Si2BP (I-42d, #122) by a learned potential, harmonic, on a structure that the potential relaxed and DFT didn't => MLIP ratio of the top to the bottom of the first phonon gap (1 if gapless) 1.3, ZPE (MLIP) 80.8 meV/atom, vibrational contribution to the entropy at T = 298 K (ML potential) 56.4 J/(mol K)
GaPd14Ge (Amm2, #38) by r2SCAN meta-GGA => energy above the hull (EAH) 66 meV/atom, cohesion energy 4.19 eV atom⁻¹, Fermi-level density of states 1.04 per eV per atom, Sommerfeld constant without mass enhancement 39.0 mJ/(mol K²), volumetric mass density 11.37 g/cm³
Sn2MnTe4 (C2/m, #12) by r2SCAN+rVV10 => energy above the hull (EAH) 48 meV/atom, cohesion energy 3.20 eV atom⁻¹, Fermi-level density of states 0.32 per eV per atom, Sommerfeld constant without mass enhancement 5.32 mJ/(mol K²), volumetric mass density 6.34 g/cm³, formation energy with SOC -0.283 eV atom⁻¹
Fe2PtRe (C2/m, #12) by PBEsol+DMFT (remark: not the ground state) => γ_el 19.684 mJ/(mol K²)
NiLaAs2 (P4/nmm, #129) by PBEsol+DMFT => γ_el 8.580 mJ/(mol K²)
ZnFe4Ti3 (P4/mmm, #123) by r2SCAN meta-GGA => energy above the hull (EAH) 116 meV/atom, cohesion energy 4.39 eV atom⁻¹, Fermi-level density of states 0.50 per eV per atom, Sommerfeld constant without mass enhancement 9.52 mJ/(mol K²), volumetric mass density 6.66 g/cm³
BaSrRhO3 (C2/m), (100) surface, 6.5 Å film by PBEsol+DMFT => γ_el 13.254 mJ/(mol K²)
Th6BSe3S2 (C2/m) by r2SCAN meta-GGA => energy above the hull (EAH) 4 meV/atom, cohesion energy 6.26 eV atom⁻¹, Fermi-level density of states 0.68 per eV per atom, Sommerfeld constant without mass enhancement 19.1 mJ/(mol K²), volumetric mass density 9.50 g/cm³, formation energy with SOC -1.643 eV atom⁻¹
Ti4PbS8 (R-3m, #166) by r2SCAN meta-GGA => energy above the hull (EAH) 9 meV/atom, cohesion energy 4.90 eV atom⁻¹, Fermi-level density of states 0.48 per eV per atom, Sommerfeld constant without mass enhancement 14.7 mJ/(mol K²), volumetric mass density 3.75 g/cm³, formation energy with SOC -1.400 eV atom⁻¹
CuGa2 with 3/14 substitution of Ga atoms by Sn by r2SCAN meta-GGA => excess volume relative to the pure elements -6.91 %, formation enthalpy -0.0247 eV/atom, energy relative to competing phases 0.048 eV/atom
(0 0 1) Nb4O5 surface (P4_2/nmc, #137), film 4.8 angstroms in thickness by PBEsol+DMFT => γ_el 18.351 mJ/(mol K²)
Mn4V5P4 (I4/m, #87) by r2SCAN meta-GGA => energy above the hull (EAH) 52 meV/atom, cohesion energy 4.51 eV atom⁻¹, Fermi-level density of states 0.68 per eV per atom, Sommerfeld constant without mass enhancement 20.8 mJ/(mol K²), volumetric mass density 6.28 g/cm³
PdCu14Si (Amm2) by r2SCAN meta-GGA => energy above the hull (EAH) 29 meV/atom, cohesion energy 4.00 eV atom⁻¹, Fermi-level density of states 0.31 per eV per atom, Sommerfeld constant without mass enhancement 11.8 mJ/(mol K²), volumetric mass density 9.06 g/cm³
HfTi3Sn2 (Amm2) by PBEsol+DMFT => γ_el 3.774 mJ/(mol K²)
La2Ni16Al (R3m) by r2SCAN meta-GGA => energy above the hull (EAH) 39 meV/atom, cohesion energy 4.72 eV atom⁻¹, Fermi-level density of states 0.97 per eV per atom, Sommerfeld constant without mass enhancement 43.5 mJ/(mol K²), volumetric mass density 8.46 g/cm³
RuNbSi2 (P4/nmm, #129) by PBEsol+DMFT => γ_el 6.868 mJ/(mol K²)